First-principles data

Compound, Symmetry, Theory, Bulk modulus [GPa]
Lu2Cu(SO4)2(TeO3)2, "P-1, triclinic", r²SCAN, 50
Ge7Te8, "Fm-3m, cubic", r²SCAN, 47
Sc4Zr3O12, R-3, r²SCAN, 194
WNb3SSe7, "P3m1, trigonal", rVV10, 47
Cu3OF5, "P-1, triclinic", r²SCAN, 87
Rh4ZnGe2, "P4/mmm, tetragonal", PET-OMat-S (machine-learned potential), 183
Ti2Ni3Ir3, Pmmm, r²SCAN, 256
Sc3O4, Cmmm, r²SCAN, 147
SrY2Zn3, "P4/mmm, tetragonal", r²SCAN, 50
BaSrSb, P4/nmm, r2SCAN+rVV10, 29
Ag4AuF, P4/mmm, r²SCAN, 111
ZrIrPdIn, "F-43m, cubic", r²SCAN, 179
TaNi3, Pmmn, GGA-PBEsol, 247
HfZr5N8, R-3m, r²SCAN, 218
Ca2AuZn, "Amm2, orthorhombic", r²SCAN, 43
ZrCoBC, P4/nmm, r²SCAN, 243
Cr3B4, "Immm, orthorhombic", r²SCAN, 215
LaRh3B2, "P6/mmm, hexagonal", r²SCAN, 210
Fr3CsBr4F4, "Amm2, orthorhombic", PET-MAD-S 1.6 (machine-learned potential), 25
ZrTiSbP, P-6m2, r²SCAN, 120
Ta3VB8, "P6/mmm, hexagonal", r²SCAN, 290
Tb2O2Te, "I4/mmm, tetragonal", r²SCAN, 87
Al7O2F17, "Cc, monoclinic", r²SCAN, 45
ScPdAgAl, F-43m, r²SCAN, 122